rhombohedral CoPdO3 in R-3 by PBEsol+DMFT -> electronic specific heat coefficient 18.380 mJ/(mol K²)
tetragonal Co7Ru in I4/mmm by PBEsol+DMFT -> electronic specific heat coefficient 289.04 mJ/(mol K²)
TaFe9Al2 in P4/mmm by r²SCAN -> energy above the hull (EAH) 88 meV atom⁻¹, cohesion energy 4.84 eV per atom, D(E_F) 0.38 per eV per atom, band-structure Sommerfeld coefficient γ_band 10.8 mJ/(mol K²), theoretical density 8.29 g cm⁻³, DFT+SOC formation energy -0.079 eV per atom
tetragonal BaMg2LaNi in P4/mmm by PBEsol+DMFT -> electronic specific heat coefficient 7.350 mJ/(mol K²)